Simulation summary

gray tin (tin), under biaxial strain of +1.6% in the (110) plane, other dimensions fixed by DFT (PBEsol) => density of states within about 0.2 eV of the Fermi level 0.087 states/eV per atom, energy relative to the unstrained cell 4.643 meV/atom, mean in-plane stress, positive in tension 1.447 GPa
Al3InSb4 (space group P-43m) by PET-OMAD-S (machine-learned potential) => bulk modulus 49 GPa
AgZn<sub>2</sub>InSe<sub>4</sub> (space group I-42m) by DFT (r2SCAN) => static permittivity behind the polarons 10.4
TaNbS<sub>8</sub> (space group Cc) by DFT (r2SCAN) => magnetic moment 0.00 μB/atom
Hf<sub>2</sub>In<sub>7</sub>C (space group R-3m) by DFT (r2SCAN) => magnetic moment 0.00 μB/atom
cubic boron phosphide by LDA (VWN) => electron effective mass 0.31 m_e [experimental value: electron mass = 0.67 m_e (zincblende, 300 K)]
Pb2ZrTiO6 (space group P4/mmm) by mBJ => hole mass (harmonic mean over directions) 0.579 m_e
CrZnP (space group Pnma) by DFT (r2SCAN) => density 5.43 g/cm³, energy above competing phases 281 meV/atom, cohesive energy 2.88 eV/atom, states at Fermi level 0.21 per eV per atom
chalcopyrite copper aluminum ditelluride by DD-RSH-CAM with spin-orbit coupling => theoretical band gap 2.35 eV [experimental value: band gap = 2.06 eV]
LaAu (space group Fm-3m) by DFT (PBE) => magnetic moment 0.00 μB/atom
platinum by DFT (r2SCAN) => resistivity at 300 K 10.5 μΩ cm [experimental value: resistivity = 10.5 μΩ cm (bulk value)]
TaIrRh<sub>2</sub> (space group P4/mmm) by PET-OMAD-S (machine-learned potential) => volume 14.3 Å³/atom